First-principles data

Formula; Space group; Method; Formation energy [eV per atom]
Cs6Ti2S9; Pm; r²SCAN+rVV10; -1.42
Be9N; R-3m, #166; DFT-r2SCAN; -0.02